Simulation summary

Compound & Symmetry & Functional & Remark & Result \\
\hline
C10N2SeF6 & P21 & r²SCAN+rVV10 & - & conventional cell volume 456.4 Å³; number of formula units Z 2 \\
Mn$_{2}$OSe & I$\bar{4}$2d & HSE06 & not the ground state & conventional cell volume (16 atoms) 300.9 Å³ \\
SrCaIn2Al2Se8 & #89 & r2SCAN & - & conventional cell volume (14 atoms) 393.0 Å³ \\
PtPdNi$_{2}$Si$_{3}$Ge & Pm & BLYP & - & conventional cell volume (Z = 1) 121.1 Å³ \\
AgCu$_{2}$SbTe$_{4}$ & I$\bar{4}$2m & HSE06 & - & conventional cell volume (16 atoms) 476.7 Å³; volume per atom 29.79 Å³ \\
rock-salt EuS & Fm-3m & r²SCAN+rVV10, at 300 K with vibrations & - & conventional cell volume (8 atoms) 201.3 Å³ \\
Mg-Zr-Ti compound MgZr$_{2}$Ti & P4/mmm & LDA & - & conventional cell volume (Z = 1) 81.63 Å³ \\
RhNiP (rhodium nickel phosphide) & F$\bar{4}$3m & r2SCAN & - & conventional cell volume (12 atoms) 154.5 Å³ \\
Nb$_{2}$BeGe (niobium beryllium germanide) & P2$_{1}$/m & r2SCAN & - & conventional cell volume (Z = 2) 119.3 Å³ \\
TaNbSi$_{4}$ (tantalum niobium silicide) & C2/m & r2SCAN & - & conventional cell volume (12 atoms) 174.8 Å³ \\
β-Si$_{3}$N$_{4}$ & - & PBEsol & - & conventional cell volume (Z = 2) 146.7 Å³ \\
Nb$_{2}$S$_{5}$ (niobium sulfide) & I4/mmm & PBE & - & conventional cell volume (14 atoms) 481.9 Å³ \\
MoSe$_{3}$ (molybdenum selenide) & P2$_{1}$/m & LDA & - & conventional cell volume 201.0 Å³; number of atoms in the cell 8 \\
SrCuF4 & I4/mcm & r²SCAN+U & - & conventional cell volume (Z = 4) 338.9 Å³ \\
SrLaRu$_{2}$Si$_{2}$ (strontium lanthanum ruthenium silicide) & P4mm & r2SCAN & - & conventional cell volume 135.2 Å³; number of formula units Z 1 \\
Sr8NiIn2 & C2/m & r2SCAN & - & conventional cell volume 969.5 Å³; number of formula units Z 2; volume per atom 44.07 Å³ \\
Hf3ZrS5Se3 & Cm & r²SCAN+D3(BJ) & - & conventional cell volume 567.0 Å³; number of formula units Z 2 \\
InSc$_{3}$O$_{6}$ (indium scandium oxide) & R$\bar{3}$ & r²SCAN+D3(BJ)-ATM & - & conventional cell volume (hexagonal axes, Z = 6) 712.9 Å³ \\
YFeC$_{2}$ (yttrium iron carbide) & Cc & PBEsol & - & conventional cell volume 187.7 Å³; number of formula units Z 4 \\
La-Rh-Au compound La$_{2}$Rh$_{2}$Au & Cmmm & r2SCAN & - & conventional cell volume (Z = 2) 232.2 Å³ \\
Ni$_{2}$CrO$_{5}$ (nickel chromium oxide) & I4$_{1}$/amd & HSE06 & - & conventional cell volume (Z = 4) 371.5 Å³ \\
ScAlN$_{2}$ (scandium aluminum nitride) & P4/mmm & CHGNet 0.3.0 (machine-learned potential) & - & conventional cell volume 40.64 Å³; number of atoms in the cell 4; volume per atom 10.16 Å³ \\
YHfAu4 & P4/mmm & r2SCAN & - & conventional cell volume 116.9 Å³; number of atoms in the cell 6; volume per atom 19.49 Å³ \\
PdNiPtSi2 & Pmc21 & PBEsol & - & conventional cell volume (10 atoms) 131.0 Å³ \\